We ran r²SCAN+rVV10 on the (121) facet of SrGa2S4 (strontium gallium sulfide) (Fddd, orthorhombic) and found that its surface energy is 0.61 J m-2. When ordered Zr0.25Ti0.75S2 (R-3m, rhombohedral) is calculated with r²SCAN+rVV10 (remark: doubtful: it includes the strain energy of another functional's geometry), the E_f is -1.62 eV/atom. We ran HISS on V2Ni (Fmmm, orthorhombic) and found that its minimum optical phonon frequency ω_min at the Γ point (imaginary modes negative) is 121.3 cm⁻¹. We ran r²SCAN on MgIn12Ga6 (R-3, rhombohedral) and found that its principal EFG component Vzz at the Mg site is 2.39 ×10²¹ V/m², its Mg-site field-gradient asymmetry parameter is 0.00, its absolute value of the nuclear quadrupole coupling constant of magnesium is 11.5 MHz, its frequency of the uppermost Mg NQR line is 3.45 MHz, its principal EFG component Vzz at the Ga site is 1.94 ×10²¹ V/m² and its Ga-site field-gradient asymmetry parameter is 0.59. We ran r²SCAN+rVV10 shifted to the HSE06 gap on Na2ScGaBr6 (R3) and found that its long-wavelength index of refraction is 1.94, its optical dielectric constant is 3.77, its n(589 nm) is 2.03, its Δn (long-wavelength limit) is 0.002, its Δn(589 nm) is 0.007 and its Abbe number (νd) is 14. We ran HSEsol on KCu3Zr2O6 (C2/m) and found that its calculated direct gap Eg^dir is 3.59 eV, its bandgap calculated with spin–orbit coupling (SOC) is 3.55 eV, its ρ is 4.88 g/cm3 and its formation energy ΔEcp relative to the most competing phases is 48 meV per atom. We ran r²SCAN on ScRhIn4Ga (P4/mmm, tetragonal) and found that its average volume of scandium atoms by Bader partitioning is 12.7 Å³, its average volume of rhodium atoms by Bader partitioning is 20.8 Å³, its average volume of indium atoms by Bader partitioning is 22.5 Å³ and its average volume of gallium atoms by Bader partitioning is 22.6 Å³. When conduction electrons in CaNb2O6 (calcium metaniobate) (Pbam, orthorhombic) is calculated with HSE06 + spin-orbit coupling, the 900 K Seebeck coefficient when doped to 1e+18 carriers per cubic centimeter is -644 uV/K, the 900 K Seebeck coefficient when doped to 1e+19 carriers per cubic centimeter is -447 uV/K, the 900 K Seebeck coefficient when doped to 1e+20 carriers per cubic centimeter is -254 uV/K and the 900 K Seebeck coefficient when doped to 1e+21 carriers per cubic centimeter is -95 uV/K.